{"formula": "Ag2NbHfGe4", "sg": "Imma, no. 74", "xc": "DFT-r2SCAN", "unit cell volume [Å³]": 551.6, "number of formula units Z": 4, "volume per atom [Å³]": 17.24}
{"formula": "SrEr2O4", "sg": "Pnma", "xc": "DFT-r2SCAN", "unit cell volume [Å³]": 397.6, "number of atoms in the cell": 28}
{"formula": "Cu4LiB10C10N10I5", "sg": "P1, no. 1", "xc": "r²SCAN+rVV10", "unit-cell volume (Z = 2) [Å³]": 1120}
{"formula": "BeClF", "sg": "Pna21, no. 33", "xc": "DFT-r2SCAN", "volume of the unit cell [Å³]": 205.7, "number of atoms in the cell": 12, "volume per atom [Å³]": 17.14}
{"formula": "L10 IrTa", "xc": "DFT-r2SCAN", "volume of the conventional unit cell [Å³]": 31.79, "number of formula units Z": 1}
{"formula": "TiO(SO4)·H2O", "sg": "P212121", "xc": "r²SCAN+rVV10", "conventional cell volume (40 atoms) [Å³]": 420.4}
{"formula": "Ti2Sc2O7", "sg": "C2/m, no. 12", "xc": "rigid-ion Morse (force field)", "conventional cell volume (Z = 2) [Å³]": 290.6}
{"formula": "V6O13", "sg": "C2/m", "xc": "vdW-DF-cx", "cell volume [Å³]": 429.4, "number of formula units Z": 2}
{"formula": "LiAg2P", "sg": "Fm-3m", "xc": "SevenNet-l3i5 (machine-learned potential)", "unit cell volume (Z = 4) [Å³]": 258.7}
{"formula": "ordered Cs0.5Na0.5Sn", "sg": "P21/c, no. 14", "xc": "DFT-r2SCAN", "unit cell volume [Å³]": 1266, "number of atoms in the cell": 32}
{"formula": "Au3Fe2", "sg": "I4/mmm, no. 139", "xc": "EAM (force field)", "unit cell volume (10 atoms) [Å³]": 146.6}
{"formula": "AlCr7O12", "sg": "R3", "xc": "r²SCAN+U", "unit-cell volume (hexagonal axes) [Å³]": 573.6, "number of formula units Z": 3}